Calculated properties

[r²SCAN+rVV10] BiHgI5 (P4/n): unit cell volume = 582.4 Å³, number of formula units Z = 2, volume per atom = 41.60 Å³
[r2SCAN] cubic CsKAu2 (#225): unit cell volume = 562.4 Å³, number of formula units Z = 4
[GFN1-xTB (tight binding)] tetragonal Ga3BP4 (#115): unit cell volume (Z = 1) = 158.3 Å³, volume per atom = 19.78 Å³
[r²SCAN+rVV10] rhombohedral Ti3RuS6 (#148): unit cell volume (hexagonal axes) = 505.2 Å³, number of atoms in the cell = 30
[PET-MAD-S 1.6 (machine-learned potential)] Nb2Sn3Pb (Fdd2): unit cell volume (48 atoms) = 1098 Å³, volume per atom = 22.88 Å³
[HSE06] triclinic PdAuCuIn (#2): unit cell volume = 64.73 Å³, number of formula units Z = 1
[HSEsol+SOC] Sn2CGe (P3m1): unit cell volume = 254.7 Å³, number of atoms in the cell = 12
[r²SCAN+rVV10] Sb(HF2)F4 (C2/m): unit cell volume (16 atoms) = 203.7 Å³, volume per atom = 12.73 Å³